Compound & Symmetry & Method & Result \\
\hline
ZrTi$_{2}$Ni$_{4}$Sb$_{4}$ & #121 & DFT (r2SCAN) & conventional cell volume (22 atoms) 416.0 Å³ \\
Na$_{2}$Al$_{3}$Ti$_{2}$O$_{9}$ & #8 & DFT (r2SCAN) & conventional cell volume 377.0 Å³; number of atoms in the cell 32 \\
carbon disulphide & #137 & vdW-DF-cx & conventional cell volume (Z = 2) 89.82 Å³; volume per atom 14.97 Å³ \\
calcia & - & DFT (r2SCAN) & conventional cell volume 110.2 Å³; number of atoms in the cell 8 \\
Y3InN & Pm-3m & DFT (r2SCAN) & conventional cell volume (Z = 1) 111.2 Å³ \\
PbCuS2 & P4/mmm & DFT-PBEsol & conventional cell volume (Z = 1) 78.99 Å³; volume per atom 19.75 Å³ \\
In$_{3}$NPAs & #156 & DFT-PBEsol & conventional cell volume 136.4 Å³; number of formula units Z 1; volume per atom 22.74 Å³ \\
FrTaN$_{2}$ & #227 & DFT (r2SCAN) & conventional cell volume 708.2 Å³; number of atoms in the cell 32 \\